Calculated properties

compound	space group	functional	D(EF) [per eV per atom]
ScCo5Ga7	Imm2	r²SCAN	0.45